Task: estimate the r2SCAN meta-GGA result for orthorhombic NaNb₃O₈ (sodium triniobate) in Pmmn, #59.
Answer: αh 5.74 and mean LO phonon frequency ωLO 74 meV

Task: estimate the r²SCAN+rVV10 and r²SCAN result for triclinic BiAs₂S₄ in P1, #1.
Answer: αh 1.73, polaron binding energy for holes 37 meV, effective mass of the hole polaron 1.3 m_0 and mean LO phonon frequency ωLO 21 meV

Task: estimate the r2SCAN meta-GGA result for SrRh2(SeO3)4 in P2/m.
Answer: αh 3.30, polaron binding energy for holes 187 meV and mean LO phonon frequency ωLO 55 meV

Q: What does r2SCAN meta-GGA give for triclinic La₂Mo₂O₉ (LAMOX) in P1, #1?
A: The αh is 9.28 and the mean LO phonon frequency ωLO is 50 meV.